Simulation summary

r2SCAN with HSE06 band edges run on BeAl2SiN4 [I-42m, #121], Be-on-Al antisite (BeAl) (remark: further charges may be stable) finished: 0–0 transition energy for electron capture starting from charge state 0 = 3.27 eV, Franck–Condon shift for electron capture at charge 0 = 1.15 eV, mean energy of the phonons coupled to electron capture by a center of charge 0 = 75 meV, lower bound on the Huang–Rhys factor S for electron capture in charge state 0 = 15.4, classical electron capture barrier for charge state 0 = 0.97 eV, peak emission energy Eem for electron capture at charge 0 (if radiative) = 2.12 eV
r2SCAN meta-GGA run on BaAuAlGe2 [I4mm] finished: spectral reflectance R(λ) at 450 nm = 47 %, spectral reflectance R(λ) at 550 nm = 55 %, spectral reflectance R(λ) at 633 nm = 61 %, spectral reflectance R(λ) at 650 nm = 61 %
r2SCAN meta-GGA run on Cu6Sn5 [C2/c], Cu and Sn on each other's sites, charge: 0 finished: energy required to interchange two atoms on nearby lattice sites = 1.26 eV
r2SCAN meta-GGA run on Mn2Rh4Ir3 [C2/m, #12] finished: Mn 3d projected DOS at the Fermi level (states/eV per Mn atom) = 0.52, Rh 4d projected DOS at the Fermi level (states/eV per Rh atom) = 0.97, Ir 5d projected DOS at the Fermi level (states/eV per Ir atom) = 0.97
r2SCAN meta-GGA run on Mg4Ga5Al2 [P2/m, #10] finished: V/N = 18.3 Å³/atom
r2SCAN+rVV10 run on CsMnAs [P4/nmm, #129], calculated at 300 K finished: κ-weighted median phonon group velocity for transport along the most conductive direction = 1.2 km/s, κ-weighted median phonon lifetime for transport along the most conductive direction = 13 ps
SOGGA run on InAl2As3 [Cc, #9] (remark: doubtful) finished: ε∞ (isotropic average) = 11.18, polarization-averaged long-wavelength refractive index = 3.344
r2SCAN+rVV10 run on Nb3IBr7 [P3m1] finished: spacing between the uppermost valence band and the next one of like spin = 0.67 eV
r2SCAN + SOC run on CrPd5As [P4/mmm] finished: magneto-crystalline anisotropy energy density K_MCA = 0.22 MJ/m³, magnetocrystalline anisotropy energy = 0.15 meV per magnetic atom
GGA-PBEsol run on MgCdRh8Zn4Si2 [I4/mmm] (remark: without LO-TO splitting) finished: highest-frequency Γ mode without LO–TO splitting = 326 cm⁻¹
r2SCAN+rVV10 run on C14H15BrN2O [P21, #4] finished: V/N = 9.8 Å³/atom
r2SCAN meta-GGA run on YMg2Zn4 [Immm, #71] finished: dNN(Zn–Zn) = 2.53 Å, Mg–Zn nearest-neighbor distance = 2.80 Å, Y–Zn nearest-neighbor distance = 3.06 Å